DFT results

Tl2BaSn2S4 in No. 12 by r2SCAN+rVV10 -> E_form -0.87 eV atom⁻¹
Ca2RhF8 in No. 12 by hybrid DFT (HSE06) -> E_form -2.99 eV atom⁻¹
KNaSr4Ti4Ta2N12 in P4/nmm by DFT (r2SCAN) -> E_form -1.40 eV atom⁻¹
MgGe2O5 in No. 15 by MACE-MPA-0 (machine-learned potential) -> E_form -2.07 eV atom⁻¹
Sc2V2O7 in No. 2 by r2SCAN+U -> E_form -3.13 eV atom⁻¹
ordered Sr0.5Ca0.5AgBi in No. 11 by r2SCAN+rVV10 -> E_form -0.67 eV atom⁻¹
SrIr2Zn2 in I4/mmm by DFT (r2SCAN) -> E_form -0.32 eV atom⁻¹
Ba3Mn2O7 in No. 44 by hybrid DFT (HSE06) (remark: doubtful: it includes the strain energy of another functional's geometry) -> E_form -2.32 eV atom⁻¹
ZrZn3 in No. 194 by DFT (r2SCAN) -> E_form -0.32 eV atom⁻¹
SiN2 in No. 205 by DFT (r2SCAN) -> E_form -0.62 eV atom⁻¹
CoRhF6 in R-3 by hybrid DFT (HSE06) (remark: doubtful: it includes the strain energy of another functional's geometry) -> E_form -1.96 eV atom⁻¹
Sr6SbAs2Br3 in No. 12 by DFT-PBEsol -> E_form -1.60 eV atom⁻¹
BiSc3Te2 in No. 71 by DFT (r2SCAN) -> E_form -1.14 eV atom⁻¹
ZrNbAl6 in No. 65 by r2SCAN-L -> E_form -0.46 eV atom⁻¹
Ta4WRu3 in P4/mmm by DFT-PBEsol -> E_form -0.27 eV atom⁻¹
CsTlCuAgBr3Cl in No. 1 by DFT-PBEsol -> E_form -0.89 eV atom⁻¹
SnGeZrF8 in No. 8 by rev-vdW-DF2 -> E_form -2.95 eV atom⁻¹
ordered SrMg0.5Zn1.5Ga2 in No. 115 by DFT (r2SCAN) -> E_form -0.39 eV atom⁻¹
CoHPO3 in No. 148 by r2SCAN+U+rVV10 -> E_form -1.63 eV atom⁻¹
MoPd5Pt2 in No. 55 by DFT (r2SCAN) -> E_form -0.14 eV atom⁻¹
YCuSe2 in No. 12 by DFT (r2SCAN) -> E_form -1.43 eV atom⁻¹
Li2IrI3Br3 in P1 by LAK (remark: doubtful: it includes the strain energy of another functional's geometry) -> E_form -0.97 eV atom⁻¹
Lu2PdAl6 in No. 164 by PET-MAD-S 1.6 (machine-learned potential) -> E_form -0.56 eV atom⁻¹
C16H10O10Zn2 in No. 2 by r2SCAN+rVV10 -> E_form -0.63 eV atom⁻¹